Calculated properties

Calculations on tetragonal AgGa3As2Se2 (space group P-4m2, No. 115) with Boltzmann equation in r²SCAN+rVV10 yield a share of the lattice thermal conductivity that is tunnelling between modes at 300 K by the Boltzmann equation in r2SCAN of 5.74 %, a ratio of the best direction's lattice thermal conductivity to the worst's at 300 K by the Boltzmann equation in r2SCAN of 3.51, a lattice thermal conductivity in its worst direction at 300 K by the Boltzmann equation in r2SCAN of 0.80 W/(m K), a mean width of the phonons, as a share of their frequency, at 300 K by the Boltzmann equation in r2SCAN of 3.10 %, a mean lattice thermal conductivity at 300 K by the Boltzmann equation in r2SCAN of 2.14 W/(m K) and a mean lattice thermal conductivity in r2SCAN with dispersion forces at 300 K in grains of 20 nm of 1.348 W/(m K).
Calculations on Ca4Bi2O9 (space group P-3c1) with Boltzmann equation in r²SCAN yield a share of the lattice thermal conductivity that is tunnelling between modes at 300 K by the Boltzmann equation in r2SCAN of 6.85 %, a ratio of the best direction's lattice thermal conductivity to the worst's at 300 K by the Boltzmann equation in r2SCAN of 1.17, a lattice thermal conductivity in r2SCAN at 300 K in the worst direction of 5.20 W/(m K), a mean width of the phonons, as a share of their frequency, at 300 K by the Boltzmann equation in r2SCAN of 1.82 % and a mean lattice thermal conductivity at 300 K by the Boltzmann equation in r2SCAN of 5.77 W/(m K).
With Boltzmann equation in r²SCAN, we obtain for trigonal BaCaSn2Te2O12 (space group P-3, No. 147) a share of the lattice thermal conductivity that is tunnelling between modes at 300 K by the Boltzmann equation in r2SCAN of 3.93 %, a ratio of the lattice thermal conductivity in r2SCAN at 300 K in the best direction to that in the worst of 2.7, a lattice thermal conductivity in r2SCAN at 300 K in the worst direction of 2.88 W/(m K), a mean width of the phonons, as a share of their frequency, in r2SCAN at 300 K of 1.0 % and a mean lattice thermal conductivity at 300 K by the Boltzmann equation in r2SCAN of 6.16 W/(m K).
Calculations on tetragonal Al2CS (space group I-42d, No. 122) with Boltzmann equation in r²SCAN yield a share of the lattice thermal conductivity that is tunnelling between modes at 300 K by the Boltzmann equation in r2SCAN of 0.40 %, a ratio of the best direction's lattice thermal conductivity to the worst's at 300 K by the Boltzmann equation in r2SCAN of 1.12, a lattice thermal conductivity in its worst direction at 300 K by the Boltzmann equation in r2SCAN of 62.20 W/(m K), a mean width of the phonons, as a share of their frequency, at 300 K by the Boltzmann equation in r2SCAN of 0.29 % and a mean lattice thermal conductivity in r2SCAN at 300 K of 64.62 W/(m K).
With Boltzmann equation in r²SCAN, we obtain for trigonal Zn4Ta2O9 (space group P-3c1, No. 165) a share of the lattice thermal conductivity that is tunnelling between modes at 300 K by the Boltzmann equation in r2SCAN of 22.86 %, a ratio of the best direction's lattice thermal conductivity to the worst's at 300 K by the Boltzmann equation in r2SCAN of 1.09, a lattice thermal conductivity in r2SCAN at 300 K in the worst direction of 2.80 W/(m K), a mean width of the phonons, as a share of their frequency, at 300 K by the Boltzmann equation in r2SCAN of 4.45 % and a mean lattice thermal conductivity at 300 K by the Boltzmann equation in r2SCAN of 2.92 W/(m K).
With Boltzmann equation in r²SCAN, we obtain for delafossite copper gallium oxide a share of the lattice thermal conductivity that is tunnelling between modes at 300 K by the Boltzmann equation in r2SCAN of 0.46 %, a ratio of the best direction's lattice thermal conductivity to the worst's at 300 K by the Boltzmann equation in r2SCAN of 1.85, a lattice thermal conductivity in its worst direction at 300 K by the Boltzmann equation in r2SCAN of 23.65 W/(m K), a mean width of the phonons, as a share of their frequency, at 300 K by the Boltzmann equation in r2SCAN of 1.58 % and a mean lattice thermal conductivity in r2SCAN at 300 K of 30.4 W/(m K).
With Boltzmann equation in r²SCAN, we obtain for rhombohedral Zn2Sc2O5 (space group R3m, No. 160) a share of the lattice thermal conductivity that is tunnelling between modes at 300 K by the Boltzmann equation in r2SCAN of 3.41 %, a ratio of the best direction's lattice thermal conductivity to the worst's at 300 K by the Boltzmann equation in r2SCAN of 1.45, a lattice thermal conductivity in its worst direction at 300 K by the Boltzmann equation in r2SCAN of 8.16 W/(m K), a mean width of the phonons, as a share of their frequency, at 300 K by the Boltzmann equation in r2SCAN of 2.61 %, a mean lattice thermal conductivity at 300 K by the Boltzmann equation in r2SCAN of 10.63 W/(m K) and a mean lattice thermal conductivity in r2SCAN at 300 K in grains of 20 nm of 4.7 W/(m K).
Calculations on wurtzite CdSe (space group P63mc) with Boltzmann equation in r²SCAN yield a share of the lattice thermal conductivity that is tunnelling between modes at 300 K by the Boltzmann equation in r2SCAN of 0.90 %, a ratio of the best direction's lattice thermal conductivity to the worst's at 300 K by the Boltzmann equation in r2SCAN of 1.13, a lattice thermal conductivity in its worst direction at 300 K by the Boltzmann equation in r2SCAN of 6.59 W/(m K), a mean width of the phonons, as a share of their frequency, at 300 K by the Boltzmann equation in r2SCAN of 2.92 % and a mean lattice thermal conductivity at 300 K by the Boltzmann equation in r2SCAN of 6.87 W/(m K). In experiments on it, the thermal conductivity is 6.2 W/(m K) (wurtzite, single crystal).
With Boltzmann equation in r²SCAN, we obtain for tetragonal AgBS2 (space group I-42d, No. 122) a share of the lattice thermal conductivity that is tunnelling between modes at 300 K by the Boltzmann equation in r2SCAN of 10.63 %, a ratio of the best direction's lattice thermal conductivity to the worst's at 300 K by the Boltzmann equation in r2SCAN of 1.21, a lattice thermal conductivity in its worst direction at 300 K by the Boltzmann equation in r2SCAN of 2.42 W/(m K), a mean width of the phonons, as a share of their frequency, at 300 K by the Boltzmann equation in r2SCAN of 2.82 % and a mean lattice thermal conductivity in r2SCAN at 300 K of 2.75 W/(m K).
Calculations on YAP (yttrium orthoaluminate) with Boltzmann equation in r²SCAN yield a share of the lattice thermal conductivity that is tunnelling between modes at 300 K by the Boltzmann equation in r2SCAN of 5.38 %, a ratio of the best direction's lattice thermal conductivity to the worst's at 300 K by the Boltzmann equation in r2SCAN of 1.26, a lattice thermal conductivity in r2SCAN at 300 K in the worst direction of 9.72 W/(m K), a mean width of the phonons, as a share of their frequency, at 300 K by the Boltzmann equation in r2SCAN of 1.53 % and a mean lattice thermal conductivity at 300 K by the Boltzmann equation in r2SCAN of 11.27 W/(m K). In experiments on it, the thermal conductivity is 11 W/(m K) (orthorhombic).
Calculations on monoclinic BaSrCoN2 (space group C2/m, No. 12) with Boltzmann equation in r²SCAN yield a share of the lattice thermal conductivity that is tunnelling between modes at 300 K by the Boltzmann equation in r2SCAN of 10.87 % and a mean width of the phonons, as a share of their frequency, in r2SCAN at 300 K of 4.2 %.
With Boltzmann equation in r²SCAN, we obtain for trigonal BaCu2GeSe4 (space group P3_121, No. 152) a share of the lattice thermal conductivity that is tunnelling between modes at 300 K by the Boltzmann equation in r2SCAN of 14.03 %, a ratio of the best direction's lattice thermal conductivity to the worst's at 300 K by the Boltzmann equation in r2SCAN of 1.03, a lattice thermal conductivity in its worst direction at 300 K by the Boltzmann equation in r2SCAN of 1.38 W/(m K), a mean width of the phonons, as a share of their frequency, at 300 K by the Boltzmann equation in r2SCAN of 4.32 % and a mean lattice thermal conductivity at 300 K by the Boltzmann equation in r2SCAN of 1.39 W/(m K).
Calculations on triclinic LiMoO2 (space group P-1, No. 2) with Boltzmann equation in r²SCAN yield a share of the lattice thermal conductivity that is tunnelling between modes at 300 K by the Boltzmann equation in r2SCAN of 6.75 %, a ratio of the best direction's lattice thermal conductivity to the worst's at 300 K by the Boltzmann equation in r2SCAN of 2.91, a lattice thermal conductivity in its worst direction at 300 K by the Boltzmann equation in r2SCAN of 4.11 W/(m K), a mean width of the phonons, as a share of their frequency, at 300 K by the Boltzmann equation in r2SCAN of 3.30 % and a mean lattice thermal conductivity at 300 K by the Boltzmann equation in r2SCAN of 8.51 W/(m K).